Calculated properties

Nb4Ni7Al4 (P-43m) by r2SCAN → net magnetization 0.00 μB per atom
Cs4CdC16 (P-3m1) by PBEsol → V/N 22.0 Å3/atom
Li3Sr2Cl7 (C2/m) by PBEsol, of the electrons alone, at long wavelengths → n 1.781, birefringence δ 0.022
LiNi2O4 (R-3m) by r2SCAN+U → V/N 9.3 Å3/atom
B2 CuPd by PBEsol → unscreened plasma energy averaged over polarisation directions 5.977 eV, product of resistivity and electron mean free path, averaged over directions 8.620 10⁻¹⁶ Ω m², polycrystalline Poisson's ratio ν (Hill average) 0.368
MnCl2 (P-3m1) by PBE → calculated minimum direct band gap 2.20 eV
In4PbBi5 (R3m) by r2SCAN → net magnetization 0.00 μB per atom
Cd2ZnTe3 (I-4m2) by PBEsol → harmonic average of the effective mass of holes over crystal directions 0.151 m_0, VRH shear modulus G 16.69 GPa, polycrystalline Young's modulus (Hill) 44.48 GPa, c11 70.69 GPa, c12 24.40 GPa
TlOF (Pnma) by r2SCAN → energy relative to the most stable decomposition products -37 meV per atom
Y2CdSeS3 (R-3m) by r2SCAN+D4 → net magnetization 0.00 μB per atom
ZrSiC2 (P3m1), +2.4% strain along [11-20], no Poisson relaxation by PBEsol (remark: doubtful) → harmonic average of the effective mass of holes over crystal directions 0.303 m_0
ScZr2Ga (P4/mmm) by PET-OMAD, quasi-harmonic to first order (on a structure that the potential relaxed and DFT didn't) → average linear thermal expansion coefficient at 300 K (machine-learning potential) 16.9 ppm/K, average Grüneisen parameter at 300 K from a machine-learning potential 2.30, α_a(300 K) from a machine-learned interatomic potential 13.0 ppm/K, linear thermal expansivity parallel to b at T = 300 K (machine-learned force field) 13.0 ppm/K, α_c (300 K, MLIP) 24.5 ppm/K
L12 Ni3Ge (Pm-3m) by r2SCAN → net magnetization 0.00 μB per atom
CaSc2S4 (P2_1/m) by r2SCAN → volumetric mass density 2.68 g/cm3, energy relative to the most stable decomposition products 46 meV per atom, cohesion energy 5.37 eV atom⁻¹
Ca (P6_3/mmc) by r2SCAN → lowest principal value of ρ_e-ph at 300 K from the r2SCAN functional 7.71 μΩ cm, resistivity ratio of the least conductive to the most conductive direction at the r2SCAN level 1.42, ρ_ph(77 K) from Ziman's formula with r2SCAN 1.77 μΩ cm, temperature coefficient of resistivity (TCR) due to electron-phonon scattering at 300 K, calculated with r2SCAN 0.35 % per K, Drude momentum relaxation time at T = 300 K calculated with r²SCAN 37.6 fs, ħω_p (r²SCAN) 3.68 eV
Be3HCl5 (C2/m) by r2SCAN+rVV10 → volumetric mass density 1.83 g/cm3, energy relative to the most stable decomposition products 32 meV per atom, cohesion energy 3.69 eV atom⁻¹
LiCuNiF5 (C2/c) by r2SCAN+U → net magnetization 0.00 μB per atom
NiPtCu2 (I4/mmm) by r2SCAN → c33 249.0 GPa, c44 87.40 GPa, unscreened plasma energy averaged over polarisation directions 6.008 eV, basal-plane Drude plasma energy ħω_p 6.278 eV, c-axis Drude plasma frequency 5.427 eV, product of resistivity and electron mean free path, averaged over directions 7.425 10⁻¹⁶ Ω m²
tetragonal PbTiO3 (P4mm), +2.4% biaxial strain in the (100) plane, other dimensions held by PBE → total energy per atom referenced to zero strain 6.775 meV per atom, average in-plane stress (σ_xx + σ_yy)/2 (tensile > 0) 3.211 GPa
Y3Ni (Cmcm) by r2SCAN → V/N 26.9 Å3/atom
α-RbN3 by r2SCAN → high-frequency dielectric constant ε_∞ 2.51
MnFeNi2 (P4/mmm) by r2SCAN → F2 uptake by weight in the first reaction step 14.3 %
MgPd(SO4)2 (P2_1/c) by r2SCAN → ΔE_f -1.56 eV atom⁻¹
Cs3Co2O5 (Cm) by r2SCAN+U (remark: the magnetic order is undecided) → net magnetization 0.10 μB per atom
Ga2SbP (P-4m2) by PBE → compression modulus 57 GPa
Ba2RhPaO6 (Fm-3m), temperature: 300 by r2SCAN → lattice contribution to the thermal conductivity at 300 K, maximized over direction (Boltzmann equation, r2SCAN functional) 6.69 W/(m K), lattice contribution to the thermal conductivity along the least conducting axis at 300 K, calculated by solving the BTE with the r²SCAN functional 6.69 W/(m K), κ_ph anisotropy ratio (max/min, 300 K, r2SCAN-BTE) 1.00, Tr(κ_L)/3 of the isotopically pure material at 300 K (BTE, r2SCAN functional) 6.70 W/(m K), mean phonon Γ/ω (r2SCAN, 300 K) 1.8 %, Λ at κ_cum/κ_L = 0.5 (r2SCAN phonon BTE, 300 K) 9.9 nm
LaN2 (Fm-3m) by r2SCAN → V/N 16.6 Å3/atom
YTlSe2 (R-3m) by GW (G0W0@PBE) → calculated E_gap 1.81 eV
U4As3N4 (Amm2) by r2SCAN → V/N 17.5 Å3/atom
LiHgN (F-43m) by PBEsol (remark: doubtful) → minimum optical phonon frequency ω_min at the Γ point (imaginary modes negative) 112.5 cm-1
Hf2CSe (P63/mmc) by phonons alone in PBEsol, at 300 K → electron mean free path at 300 K 26.2 nm
Th2RuHgPb2 (P63mc) by r2SCAN → volumetric mass density 11.76 g/cm3, energy relative to the most stable decomposition products 40 meV per atom, cohesion energy 4.41 eV atom⁻¹, density of states at the Fermi energy 0.29 per eV per atom